Cu2MgSiSeS3 (Cm), interstitial H, in the growth environment that most promotes this defect; r2SCAN with HSE06 band edges; energy of formation for net charge +1 with the electron chemical potential at the VBM 0.89 eV; energy of formation for net charge 0 with the electron chemical potential at the VBM 1.90 eV; energy of formation for net charge -1 with the electron chemical potential at the VBM 3.27 eV
gamma-Si3N4, interstitial Li, in the growth environment that most promotes this defect; r2SCAN with HSE06 band edges (remark: further charges may be stable); energy of formation for net charge +1 with the electron chemical potential at the VBM 2.06 eV
Mg2CdS3 (Fdd2), vacant S site, Wyckoff position 16b at (0.01, 0.08, 0.88), most favourable chemical potential limit for the defect; r2SCAN with HSE06 band edges (remark: further charges may be stable); energy of formation for net charge +2 with the electron chemical potential at the VBM -1.64 eV; energy of formation for net charge +1 with the electron chemical potential at the VBM 0.44 eV; energy of formation for net charge 0 with the electron chemical potential at the VBM 1.86 eV
MoFe2P12 (Pbcn), vacant P site, position 8d, fractional coordinates 0.17, 0.02, 0.8, growth limit with the lowest E_form for this defect; r2SCAN with HSE06 band edges; energy of formation for net charge 0 with the electron chemical potential at the VBM 2.78 eV; energy of formation for net charge -1 with the electron chemical potential at the VBM 3.41 eV; energy of formation for net charge -2 with the electron chemical potential at the VBM 4.12 eV; energy of formation for net charge -3 with the electron chemical potential at the VBM 5.31 eV
monoclinic Ag2CO3, interstitial Cu, in equilibrium with the host's decomposition products; r2SCAN with HSE06 band edges; energy of formation for net charge +1 with the electron chemical potential at the VBM 0.94 eV; energy of formation for net charge -1 with the electron chemical potential at the VBM 3.96 eV
ZnAlON (Pmc21), N vacancy, in equilibrium with the phases into which the crystal would decompose; r2SCAN with HSE06 band edges (remark: further charges may be stable); energy of formation for net charge +3 with the electron chemical potential at the VBM 0.05 eV; energy of formation for net charge +2 with the electron chemical potential at the VBM 0.73 eV; energy of formation for net charge +1 with the electron chemical potential at the VBM 1.25 eV; energy of formation for net charge 0 with the electron chemical potential at the VBM 4.59 eV; energy of formation for net charge -1 with the electron chemical potential at the VBM 8.19 eV
Na8GeAs4 (Fd-3m), antisite As on the Ge sublattice, in the growth environment that most promotes this defect; r2SCAN with HSE06 band edges (remark: further charges may be stable); energy of formation for net charge +1 with the electron chemical potential at the VBM -0.04 eV
K3VO3S (P21/m), V vacancy, in the growth that favours it most; r2SCAN with HSE06 band edges (remark: further charges may be stable); energy of formation for net charge +1 with the electron chemical potential at the VBM -1.25 eV; energy of formation for net charge 0 with the electron chemical potential at the VBM 1.79 eV
CdBeTe2 (I-42d), Cd on Te's site, in the growth that favours it most; r2SCAN+rVV10 with HSE06 band edges; energy of formation for net charge -4 with the electron chemical potential at the VBM 13.13 eV
ScAlO3 perovskite, substitutional F impurity at the O site, 4c site (0.46, 0.25, 0.62), most favorable growth conditions for this defect; r2SCAN with HSE06 band edges (remark: further charges may be stable); energy of formation for net charge +1 with the electron chemical potential at the VBM -3.69 eV; energy of formation for net charge 0 with the electron chemical potential at the VBM 1.92 eV
BaZn3V2O8(OH)2 (R-3m), substitutional Al impurity at the Zn site, in the growth environment that most promotes this defect; r2SCAN with HSE06 band edges (remark: further charges may be stable; By its imaginary polar vibration the perfect crystal would distort at 0 K, and these numbers are for the undistorted form); energy of formation for net charge +1 with the electron chemical potential at the VBM -2.62 eV
rhombohedral BS, interstitial H, in the growth environment that most promotes this defect; r2SCAN+rVV10 with HSE06 band edges; energy of formation for net charge +1 with the electron chemical potential at the VBM 1.45 eV; energy of formation for net charge 0 with the electron chemical potential at the VBM 3.02 eV; energy of formation for net charge -1 with the electron chemical potential at the VBM 4.75 eV
Y3Au3Bi4 (I-43d), substitutional Fe impurity at the Y site, in the growth environment that most promotes this defect; r2SCAN+rVV10 with HSE06 band edges; energy of formation for net charge 0 with the electron chemical potential at the VBM 2.78 eV; energy of formation for net charge -1 with the electron chemical potential at the VBM 2.80 eV; energy of formation for net charge -2 with the electron chemical potential at the VBM 3.35 eV; energy of formation for net charge -3 with the electron chemical potential at the VBM 4.64 eV
CaCuSF (P4/nmm), substitutional O impurity at the F site, in the growth environment that most promotes this defect; r2SCAN with HSE06 band edges; energy of formation for net charge 0 with the electron chemical potential at the VBM 1.10 eV; energy of formation for net charge -1 with the electron chemical potential at the VBM 1.22 eV
α-KHF2, interstitial Cu, in the growth environment that most promotes this defect; r2SCAN with HSE06 band edges; energy of formation for net charge +3 with the electron chemical potential at the VBM -5.69 eV; energy of formation for net charge +2 with the electron chemical potential at the VBM -5.81 eV; energy of formation for net charge +1 with the electron chemical potential at the VBM -2.33 eV; energy of formation for net charge 0 with the electron chemical potential at the VBM 4.94 eV; energy of formation for net charge -1 with the electron chemical potential at the VBM 12.29 eV
Ba2CaAl2As4 (C2/m), substitutional Pm impurity at the Ca site, in the growth environment that most promotes this defect; r2SCAN+rVV10 with HSE06 band edges; energy of formation for net charge +1 with the electron chemical potential at the VBM -0.41 eV; energy of formation for net charge 0 with the electron chemical potential at the VBM 0.41 eV